DFT results

With r2SCAN, we obtain for cubic NbNdBa2O6 in #225 an energy spacing of the two uppermost valence bands of 0.00 eV.

Calculations on triclinic C9H18Cl4N3O2P3 in #2 with r²SCAN+rVV10 yield an energy spacing of the two uppermost valence bands of 0.00 eV.

With r²SCAN+rVV10, we obtain for CsTlPbS2 in C2/m an energy spacing of the two uppermost valence bands of 0.18 eV.

With r²SCAN+rVV10, we obtain for monoclinic Tl5At2F3 in #12 an energy spacing of the two uppermost valence bands of 0.48 eV.